Formula	Functional	Remark	Work of separation [J/m²]
zirconium(0001) on top of aluminum nitride (11-20), coincidence cell 2	r2SCAN+rVV10	this method failed a lab check: work of separation	2.69